First-principles data

[r²SCAN+rVV10] Cmcm LaRh(001) grown on P21/c LaTaO4(100): shortest distance across = 2.37 Å, interface dipole = 0.390 eV
[r²SCAN] (110)-oriented Hf24PbSi15 surface in Imm2: surface energy = 2.0 J/m2
[r²SCAN] KFeTiS3 in Cmcm: mean spins with what they induce (Fe) = 3 μB
[r²SCAN] monoclinic PbTeO3: formation energy = -1.2 eV/atom
[r²SCAN] PdP4 in P21/c: states at the Fermi level per eV per atom of its element (Pd 4d) = 0.62, states at the Fermi level per eV per atom of its element (P 3p) = 0.30
[r²SCAN] LuRhPo in F-43m: electrons per atom (filled shells, Po 6p) = 4.1, band centre from the Fermi level (filled shells, Po 6p) = -4.46 eV
[r²SCAN] NaOCN in R3m (remark: signs depend on the cell's orientation): Pockels coefficient (r33) = -0.71 pm/V, Pockels coefficient (r51) = 0.33 pm/V, Pockels coefficient (r22) = 0.25 pm/V, Pockels coefficient (r13) = -0.08 pm/V
[r²SCAN] K2Mg2PAs in P4mm: lowest optical phonon at the zone centre (negative if imaginary) = 101.4 cm⁻¹, mean lattice thermal conductivity at 300 K = 4.164 W/(m K), lattice thermal conductivity across the c axis at 300 K = 5.340 W/(m K), lattice thermal conductivity along the c axis at 300 K = 1.813 W/(m K), mean lattice thermal conductivity at 300 K with a single isotope of each element = 4.224 W/(m K)
[r²SCAN] AlSiP in P3m1, at a temperature of 600 K: frequency below which heat is carried (50%) = 101 cm-1, frequency below which heat is carried (90%) = 212 cm-1
[HSE06] Cu2HfSe3 in C2/m, Se vacancy, site 4i at 0.42 0 0.65: transition level above valence band (+2/0) = 0.56 eV, transition level below conduction band (+2/0) = 0.71 eV
[r²SCAN+U] BiNiNpO6 in P-31c: mean spins with what they induce (Ni) = 2 μB
[r²SCAN] Li2NbO3 in C2/m: hole mass (along b) = 1.7 m_e, hole mass (at 11° from the normal to the bc plane) = 1.7 m_e, hole mass (at 11° from c) = 10 m_e
[r²SCAN+U] InWO2 in C2/m: calculated band gap with spin-orbit coupling = 0.00 eV
[r²SCAN] Ag8Mg3PtGa4F28 in P1: net magnetic moment = 0.0 μB/atom
[EV93] CaClI in C2/m, at 1 GPa: calculated band gap = 4.5 eV
[HSE06] Zn2PCl in I-42d: hole mass (harmonic mean over directions) = 0.920 m_e